Simulation summary

| Crystal | Space group | Functional | Remark | Total spin moment [μB/formula unit] |
|---|---|---|---|---|
| K3Li4Lu7SnO16 | R3m | hybrid DFT (HSE06) | - | 0.00 |
| BiKO2 | C2/c | rev-vdW-DF2 | - | 0.00 |
| Au6PdTb | Fm-3m | DFT (r2SCAN) | 4f moments left out | 0.00 |
| ZrPI | Pmmn | rev-vdW-DF2 | - | 0.00 |
| PdCo6 | P-3m1 | DFT-PBE | another spin order may be lower | 10.04 |
| PuSbTe | P4/nmm | r2SCAN+rVV10 | - | 0.00 |
| Bi3MgCa2Cs3 | Cmme | r2SCAN+rVV10 | - | 0.00 |
| FeAcO3 | R-3c | hybrid DFT (HSE06) | - | 0.00 |
| SnMnCl6 | R3 | hybrid DFT (HSE06) | another spin order may be lower | 5.00 |
| BePtSc | P63/mmc | DFT (r2SCAN) | - | 0.00 |
| PtSmH5 | Pmc21 | DFT (r2SCAN) | 4f moments left out | 0.00 |
| Ti17Ir18Si | P4/mmm | DFT (r2SCAN) | - | 0.00 |